{"compound": "trigonal La3YAl8", "space_group": "P3m1", "method": "r2SCAN", "formation energy [eV per atom]": -0.52}
{"compound": "rhombohedral Ti2Fe3P2", "space_group": "R3m", "method": "TASK", "hole mass (harmonic mean over directions) [m_e]": 0.572}
{"compound": "trigonal NaCaScCl6", "space_group": "P-31c", "method": "r2SCAN+rVV10", "energy above hull [meV/atom]": 1, "cohesive energy [eV/atom]": 4.25, "density [g/cm³]": 2.31}
{"compound": "PbAt2", "system": "isolated sheet, two layers, parallel, At over Pb", "method": "HSE06", "calculated band gap [eV]": 2.50}
{"compound": "hexagonal LiMg4Os2H13", "space_group": "P6_3/mmc", "method": "r2SCAN", "cohesive energy with spin-orbit coupling [eV/atom]": 3.12}
{"compound": "triclinic C14H12O4S8", "space_group": "P-1", "method": "r2SCAN+rVV10", "mean Bader basin volume (C) [Å³]": 8.3, "mean Bader basin volume (H) [Å³]": 6.4, "mean Bader basin volume (O) [Å³]": 13.8, "mean Bader basin volume (S) [Å³]": 25.0}
{"compound": "PdSeBr2", "space_group": "P-1", "method": "r2SCAN+rVV10", "electrons per atom (filled shells, Pd 4d)": 8.9, "band centre from the valence band top (filled shells, Pd 4d) [eV]": -2.36, "electrons per atom (filled shells, Se 4p)": 3.9, "band centre from the valence band top (filled shells, Se 4p) [eV]": -3.71, "electrons per atom (filled shells, Br 4p)": 5.2, "band centre from the valence band top (filled shells, Br 4p) [eV]": -2.47}
{"compound": "TlAsF6", "space_group": "R-3", "method": "r2SCAN", "energy above hull [meV/atom]": 0.0, "cohesive energy [eV/atom]": 3.61, "density [g/cm³]": 5.39, "formation energy with spin-orbit coupling [eV/atom]": -2.309}